Simulation summary

orthorhombic LaNiCuIn<sub>5</sub> (space group Imm2) / r2SCAN / energy above hull (E<sub>hull</sub>): 48 meV per atom / cohesive energy per atom: 3.40 eV per atom / total DOS at the Fermi energy: 0.37 per eV per atom / unrenormalised electronic heat capacity coefficient: 6.88 mJ/(mol K²) / D<sub>calc</sub>: 7.94 g/cm³
hexagonal Cr<sub>4</sub>SnGeC<sub>2</sub> (space group P-6m2) / r2SCAN / energy above hull (E<sub>hull</sub>): 22 meV per atom / cohesive energy per atom: 4.54 eV per atom / total DOS at the Fermi energy: 0.49 per eV per atom / unrenormalised electronic heat capacity coefficient: 9.20 mJ/(mol K²) / D<sub>calc</sub>: 6.85 g/cm³ / E<sub>form</sub> (SOC): -0.004 eV per atom
tetragonal Ba<sub>2</sub>Ca<sub>2</sub>Sb<sub>2</sub>F (space group I4/mmm) / r²SCAN+rVV10 / energy above hull (E<sub>hull</sub>): 21 meV per atom / cohesive energy per atom: 4.05 eV per atom / total DOS at the Fermi energy: 0.52 per eV per atom / unrenormalised electronic heat capacity coefficient: 8.47 mJ/(mol K²) / D<sub>calc</sub>: 4.78 g/cm³ / E<sub>form</sub> (SOC): -1.860 eV per atom
Ta3MoMn8 (space group P3m1) / r2SCAN / energy above hull (E<sub>hull</sub>): 27 meV per atom / cohesive energy per atom: 4.66 eV per atom / total DOS at the Fermi energy: 0.67 per eV per atom / unrenormalised electronic heat capacity coefficient: 19.0 mJ/(mol K²) / D<sub>calc</sub>: 10.56 g/cm³ / E<sub>form</sub> (SOC): -0.057 eV per atom
tetragonal HfCo<sub>2</sub>RuB (space group P4/mmm) / r2SCAN / energy above hull (E<sub>hull</sub>): 117 meV per atom / cohesive energy per atom: 6.06 eV per atom / total DOS at the Fermi energy: 0.37 per eV per atom / unrenormalised electronic heat capacity coefficient: 4.40 mJ/(mol K²) / D<sub>calc</sub>: 11.09 g/cm³ / E<sub>form</sub> (SOC): -0.399 eV per atom
rhombohedral Y<sub>8</sub>Pt<sub>3</sub>Te<sub>4</sub>Se (space group R-3m) / r²SCAN+rVV10 / energy above hull (E<sub>hull</sub>): 52 meV per atom / cohesive energy per atom: 5.64 eV per atom / total DOS at the Fermi energy: 0.68 per eV per atom / unrenormalised electronic heat capacity coefficient: 25.8 mJ/(mol K²) / D<sub>calc</sub>: 7.29 g/cm³ / E<sub>form</sub> (SOC): -1.518 eV per atom
V6Ge2B (space group P-62m) / r2SCAN / energy above hull (E<sub>hull</sub>): 49 meV per atom / cohesive energy per atom: 5.14 eV per atom / total DOS at the Fermi energy: 0.58 per eV per atom / unrenormalised electronic heat capacity coefficient: 12.33 mJ/(mol K²) / D<sub>calc</sub>: 6.68 g/cm³
orthorhombic Ba<sub>2</sub>Ga<sub>3</sub>Al<sub>5</sub> (space group Ibam) / r2SCAN / energy above hull (E<sub>hull</sub>): 6 meV per atom / cohesive energy per atom: 3.45 eV per atom / total DOS at the Fermi energy: 0.23 per eV per atom / unrenormalised electronic heat capacity coefficient: 5.5 mJ/(mol K²) / D<sub>calc</sub>: 4.50 g/cm³
orthorhombic MoPt<sub>2</sub>Ge<sub>2</sub>Si (space group Pmc2<sub>1</sub>) / r2SCAN / energy above hull (E<sub>hull</sub>): 1 meV per atom / cohesive energy per atom: 5.37 eV per atom / total DOS at the Fermi energy: 0.21 per eV per atom / unrenormalised electronic heat capacity coefficient: 3.00 mJ/(mol K²) / D<sub>calc</sub>: 11.74 g/cm³ / E<sub>form</sub> (SOC): -0.448 eV per atom
monoclinic RhGe<sub>2</sub> (space group C2/m) / r2SCAN / energy above hull (E<sub>hull</sub>): 67 meV per atom / cohesive energy per atom: 4.70 eV per atom / total DOS at the Fermi energy: 0.27 per eV per atom / unrenormalised electronic heat capacity coefficient: 1.92 mJ/(mol K²) / D<sub>calc</sub>: 8.48 g/cm³
monoclinic La<sub>4</sub>GeTeSe<sub>2</sub> (space group P2/m) / r²SCAN+rVV10 / energy above hull (E<sub>hull</sub>): 25 meV per atom / cohesive energy per atom: 5.51 eV per atom / total DOS at the Fermi energy: 0.40 per eV per atom / unrenormalised electronic heat capacity coefficient: 7.52 mJ/(mol K²) / D<sub>calc</sub>: 6.26 g/cm³ / E<sub>form</sub> (SOC): -1.895 eV per atom
tetragonal FePtAu<sub>2</sub> (space group P4mm) / r2SCAN / energy above hull (E<sub>hull</sub>): 87 meV per atom / cohesive energy per atom: 4.38 eV per atom / total DOS at the Fermi energy: 0.53 per eV per atom / unrenormalised electronic heat capacity coefficient: 5.00 mJ/(mol K²) / D<sub>calc</sub>: 16.99 g/cm³ / E<sub>form</sub> (SOC): -0.081 eV per atom
monoclinic LaZnGe<sub>2</sub> (space group P2<sub>1</sub>/m) / r2SCAN / energy above hull (E<sub>hull</sub>): 26 meV per atom / cohesive energy per atom: 3.89 eV per atom / total DOS at the Fermi energy: 0.30 per eV per atom / unrenormalised electronic heat capacity coefficient: 2.80 mJ/(mol K²) / D<sub>calc</sub>: 6.74 g/cm³
Ba2Au2Zn15 (space group R-3m) / r2SCAN / energy above hull (E<sub>hull</sub>): 101 meV per atom / cohesive energy per atom: 1.94 eV per atom / total DOS at the Fermi energy: 0.40 per eV per atom / unrenormalised electronic heat capacity coefficient: 17.9 mJ/(mol K²) / D<sub>calc</sub>: 8.11 g/cm³ / E<sub>form</sub> (SOC): -0.208 eV per atom
monoclinic Y<sub>2</sub>Rh<sub>3</sub>Ir<sub>3</sub>B<sub>4</sub> (space group P2/m) / r2SCAN / energy above hull (E<sub>hull</sub>): 22 meV per atom / cohesive energy per atom: 6.66 eV per atom / total DOS at the Fermi energy: 0.34 per eV per atom / unrenormalised electronic heat capacity coefficient: 9.6 mJ/(mol K²) / D<sub>calc</sub>: 11.58 g/cm³ / E<sub>form</sub> (SOC): -0.763 eV per atom
tetragonal MgAg<sub>6</sub>Ge (space group P4/mmm) / r2SCAN / energy above hull (E<sub>hull</sub>): 83 meV per atom / cohesive energy per atom: 2.83 eV per atom / total DOS at the Fermi energy: 0.32 per eV per atom / unrenormalised electronic heat capacity coefficient: 6.00 mJ/(mol K²) / D<sub>calc</sub>: 8.87 g/cm³
hexagonal Y<sub>5</sub>Si<sub>3</sub> (space group P6<sub>3</sub>/mcm) / r2SCAN / energy above hull (E<sub>hull</sub>): 0.0 meV per atom / cohesive energy per atom: 5.11 eV per atom / total DOS at the Fermi energy: 0.51 per eV per atom / unrenormalised electronic heat capacity coefficient: 9.60 mJ/(mol K²) / D<sub>calc</sub>: 4.43 g/cm³ [expt.: Sommerfeld coefficient 22.16 mJ/(mol K²) (low-temperature specific heat), density 4.46 g/cm³ (Mn5Si3 type)]
tetragonal Ca<sub>4</sub>Ir (space group I4<sub>1</sub>/amd) / r2SCAN / energy above hull (E<sub>hull</sub>): 0.0 meV per atom / cohesive energy per atom: 3.37 eV per atom / total DOS at the Fermi energy: 0.52 per eV per atom / unrenormalised electronic heat capacity coefficient: 6.10 mJ/(mol K²) / D<sub>calc</sub>: 3.49 g/cm³ / E<sub>form</sub> (SOC): -0.255 eV per atom
rhombohedral SrNi<sub>5</sub>In (space group R-3m) / r2SCAN / energy above hull (E<sub>hull</sub>): 92 meV per atom / cohesive energy per atom: 3.99 eV per atom / total DOS at the Fermi energy: 0.57 per eV per atom / unrenormalised electronic heat capacity coefficient: 9.45 mJ/(mol K²) / D<sub>calc</sub>: 7.91 g/cm³
rhombohedral CaPdCuGa (space group R3m) / r2SCAN / energy above hull (E<sub>hull</sub>): 66 meV per atom / cohesive energy per atom: 3.74 eV per atom / total DOS at the Fermi energy: 0.45 per eV per atom / unrenormalised electronic heat capacity coefficient: 4.24 mJ/(mol K²) / D<sub>calc</sub>: 5.87 g/cm³
La4RhInGe4 (space group C2/m) / r2SCAN / energy above hull (E<sub>hull</sub>): 25 meV per atom / cohesive energy per atom: 4.82 eV per atom / total DOS at the Fermi energy: 0.53 per eV per atom / unrenormalised electronic heat capacity coefficient: 12.5 mJ/(mol K²) / D<sub>calc</sub>: 7.11 g/cm³
tetragonal Ba<sub>5</sub>Mg<sub>4</sub>Si<sub>4</sub> (space group I4/m) / r2SCAN / energy above hull (E<sub>hull</sub>): 85 meV per atom / cohesive energy per atom: 3.10 eV per atom / total DOS at the Fermi energy: 0.41 per eV per atom / unrenormalised electronic heat capacity coefficient: 12.6 mJ/(mol K²) / D<sub>calc</sub>: 3.79 g/cm³
ScRu2In (space group Fm-3m) / r2SCAN / energy above hull (E<sub>hull</sub>): 78 meV per atom / cohesive energy per atom: 5.06 eV per atom / total DOS at the Fermi energy: 1.20 per eV per atom / unrenormalised electronic heat capacity coefficient: 11.28 mJ/(mol K²) / D<sub>calc</sub>: 9.16 g/cm³
Ti3RhAl2N (space group Fd-3m) / r2SCAN / energy above hull (E<sub>hull</sub>): 0.0 meV per atom / cohesive energy per atom: 5.64 eV per atom / total DOS at the Fermi energy: 0.55 per eV per atom / unrenormalised electronic heat capacity coefficient: 9.10 mJ/(mol K²) / D<sub>calc</sub>: 5.54 g/cm³